Calculated properties

Formula, Space group, Theory, Mean linear thermal expansivity at room temperature calculated with the PBEsol functional [ppm/°C], Mode-averaged Grüneisen parameter at room temperature calculated with the PBEsol functional, PBEsol temperature derivative of pressure at constant volume at room temperature [MPa/K]
Pb₂InYb₂, Cmmm, "PBEsol, quasi-harmonic to first order", 21.8, 1.88, 2.96